Simulation summary

Q: What does DD-RSH-CAM give for interstitial H in Zn2SnSe4 (I-4)?
A: The (1+/1−) transition level above the valence band is 1.93 eV and the (1+/1−) transition level below the conduction band is 0.21 eV.

Task: estimate the r2SCAN with HSE06 band edges result for a Ru$_\text{Zr}$ center in baddeleyite (O$_2$Zr) (remark: further charges may be stable).
Answer: (4+/3+) transition level above the valence band 0.05 eV, (4+/3+) transition level below the conduction band 5.16 eV, (3+/2+) triple donor level above the valence band 0.36 eV, (3+/2+) triple donor level below the conduction band 4.85 eV, (1−/2−) double acceptor level above the valence band 3.93 eV and (1−/2−) double acceptor level below the conduction band 1.27 eV